Computed values

When ferroelectric orthorhombic ZrO2(110)/cubic InP(110) is calculated with r²SCAN+rVV10, the interfacial work of separation is 0.79 J m⁻², the shortest distance across the interface is 2.10 Å and the interface dipole (ID) is -1.50 eV. We ran r²SCAN+rVV10 on Sn(100) on Re-ended ReB2(0001) (rhenium diboride structure) and found that its interfacial work of separation is 3.15 J m⁻², its W_adh (upper limit 2 × metal surface energy) is 1.19 J m⁻², its Young contact angle θ_Y is 0 ° and its interfacial spacing d is 2.28 Å. When Fm-3m Al(111) on P-3m1 La2O2S(01-11) is calculated with r²SCAN+rVV10 (remark: this method failed a lab check: work of separation), the interfacial work of separation is 0.893 J m⁻². When trigonal CaCd2As2(0001)/cubic GaAs(111)B is calculated with r²SCAN+rVV10, the interfacial work of separation is 1.09 J m⁻², the shortest distance across the interface is 2.20 Å and the interface dipole (ID) is -0.121 eV.